Simulation summary

formula & symmetry & method & root-mean-square Fermi velocity [10⁵ m/s] & plasma frequency along a [eV] & plasma frequency along b [eV] & plasma frequency along c [eV] \\
\hline
Y-Sc-Ti compound YScTi & No. 194 & r2SCAN & 1.62 & 1.92 & 1.92 & 0.89 \\
hafnium titanium carbide Hf$_{3}$TiC$_{4}$ & No. 221 & r2SCAN & 6.67 & 3.37 & 3.37 & 3.37 \\
Sn-Bi compound Sn$_{4}$Bi & No. 166 & r2SCAN & 11.77 & 8.12 & 8.12 & 7.80 \\
tungsten rhenium carbide WRe$_{3}$C$_{2}$ & No. 187 & r2SCAN & 5.54 & 4.26 & 4.26 & 3.39 \\